Simulation summary

Cs3P11 [Pbcn] / HSE06 / total magnetic moment: 0.00 μB per formula unit
TiMnCo4 [F-43m] / r²SCAN / total magnetic moment per formula unit: 9.20 μB
Zr4TeSe7 [P3m1] / r2SCAN+rVV10 / net magnetic moment: 0.00 μB/formula unit
cubic double perovskite Ba2YBiO6 / r²SCAN / magnetic moment per formula unit: 0.00 μB
FeGeO3F [Amm2] / r2SCAN+U / magnetic moment: 0.00 μB/formula unit
CsHgAs [C2/m] / r²SCAN / net magnetic moment: 0.00 μB per formula unit
FeSi [Fm-3m] / PBE (remark: not the ground state) / total magnetic moment: 1.39 μB per formula unit
La3YO6 [Ia-3] / HSE06 / total spin moment: 0.00 μB per formula unit